DFT results

r2SCAN+rVV10 run on AgAlSeTe in Cc, #9 finished: Vzz at the Ag nucleus = 3.58 ×10²¹ V/m², Ag-site field-gradient asymmetry parameter = 0.14, Vzz at the Al nucleus = -0.26 ×10²¹ V/m², Al-site field-gradient asymmetry parameter = 0.38, Al quadrupolar coupling constant CQ (absolute value) = 0.913 MHz, highest-frequency Al NQR line = 0.267 MHz
r²SCAN run on AuCa2Ga7 in P-4m2, #115 finished: Vzz at the Ca nucleus = 0.66 ×10²¹ V/m², Ca-site field-gradient asymmetry parameter = 0.88, Ca quadrupolar coupling constant CQ (absolute value) = 0.656 MHz, highest-frequency Ca NQR line = 0.129 MHz
r2SCAN+rVV10 run on Na2PbPuSe4 in P2/m finished: Vzz at the Pb nucleus = 2.25 ×10²¹ V/m², Pb-site field-gradient asymmetry parameter = 0.51
r²SCAN run on Ca2CuFeO3Se in P4/nmm, #129 finished: Vzz at the Se nucleus = 7.81 ×10²¹ V/m², Se-site field-gradient asymmetry parameter = 0.00